{"compound": "Ba8Si6Bi", "space_group": "Pbcn", "method": "r2SCAN", "Si–Si nearest-neighbor distance [Å]": 2.38, "minimum barium–silicon bond distance d_min [Å]": 3.26, "minimum barium–bismuth bond distance d_min [Å]": 3.64}
{"compound": "Sr2Mn3Sb2O2", "space_group": "I4/mmm", "system": "at 600 K", "method": "r2SCAN", "phonon frequency below which 50% of the heat is carried for a grain size of 100 nm [cm⁻¹]": 64, "phonon frequency below which 90% of the heat is carried for a grain size of 100 nm [cm⁻¹]": 202}